DFT results

Calculations on ZnTcO3 in Pca21 with harmonic phonons (r2SCAN, with PBEsol+U's Born charges) yield a r2SCAN first phonon gap ω$_{top}$/ω$_{bottom}$ (no gap = 1) of 1.03, a zero-point energy E$_{ZP}$ from r2SCAN phonons of 64.9 meV atom⁻¹, a r2SCAN vibrational entropy at 298 K of 99.0 J/(mol K) and a molar heat capacity at constant volume at 298 K (harmonic, r²SCAN) of 96.5 J/(mol K).

With r2SCAN+rVV10, harmonic, we obtain for tetradymite-type Sb$_{2}$Te$_{2}$Se (element: Sb) a r2SCAN first phonon gap ω$_{top}$/ω$_{bottom}$ (no gap = 1) of 1, a zero-point energy E$_{ZP}$ from r2SCAN phonons of 17.6 meV atom⁻¹, a r2SCAN vibrational entropy at 298 K of 235.0 J/(mol K), an average vibrational frequency of Sb (r2SCAN) of 92 cm-1, a mean force constant of Sb (r2SCAN) of 74 N/m and a r2SCAN rms vibrational amplitude of Sb per Cartesian direction at 0 K of 0.0439 Å.

With r2SCAN, harmonic, we obtain for anosovite-type Ta$_{3}$N$_{5}$ a r2SCAN first phonon gap ω$_{top}$/ω$_{bottom}$ (no gap = 1) of 1, a zero-point energy E$_{ZP}$ from r2SCAN phonons of 74.7 meV atom⁻¹ and a r2SCAN vibrational entropy at 298 K of 151.2 J/(mol K).

Calculations on ThPdAl3 in I4mm (element: Al) with r2SCAN, harmonic yield a r2SCAN first phonon gap ω$_{top}$/ω$_{bottom}$ (no gap = 1) of 1.15, a zero-point energy E$_{ZP}$ from r2SCAN phonons of 38.0 meV atom⁻¹, a r2SCAN vibrational entropy at 298 K of 151.0 J/(mol K), an average vibrational frequency of Al (r2SCAN) of 265 cm-1, a mean force constant of Al (r2SCAN) of 120 N/m and a r2SCAN rms vibrational amplitude of Al per Cartesian direction at 0 K of 0.0519 Å.

Calculations on CoAlSi in F-43m with r2SCAN, harmonic yield a r2SCAN first phonon gap ω$_{top}$/ω$_{bottom}$ (no gap = 1) of 1, a zero-point energy E$_{ZP}$ from r2SCAN phonons of 46.6 meV atom⁻¹ and a r2SCAN vibrational entropy at 298 K of 71.7 J/(mol K).

With r2SCAN+rVV10, harmonic, we obtain for HgIn$_{2}$GeAs$_{4}$ in I-42m a r2SCAN first phonon gap ω$_{top}$/ω$_{bottom}$ (no gap = 1) of 1.07, a zero-point energy E$_{ZP}$ from r2SCAN phonons of 27.5 meV atom⁻¹ and a r2SCAN vibrational entropy at 298 K of 313.6 J/(mol K).

With r2SCAN+rVV10, harmonic, we obtain for MgHf9Ga2Sb4 in I-42m (element: Sb) a r2SCAN first phonon gap ω$_{top}$/ω$_{bottom}$ (no gap = 1) of 1.08, a zero-point energy E$_{ZP}$ from r2SCAN phonons of 25.9 meV atom⁻¹, a r2SCAN vibrational entropy at 298 K of 608 J/(mol K), an average vibrational frequency of Sb (r2SCAN) of 141 cm-1, a mean force constant of Sb (r2SCAN) of 166 N/m and a r2SCAN rms vibrational amplitude of Sb per Cartesian direction at 0 K of 0.0351 Å.

With r2SCAN+rVV10, harmonic, we obtain for La$_{2}$CrN$_{3}$ in Immm a r2SCAN first phonon gap ω$_{top}$/ω$_{bottom}$ (no gap = 1) of 1, a zero-point energy E$_{ZP}$ from r2SCAN phonons of 50.5 meV atom⁻¹ and a r2SCAN vibrational entropy at 298 K of 144.6 J/(mol K).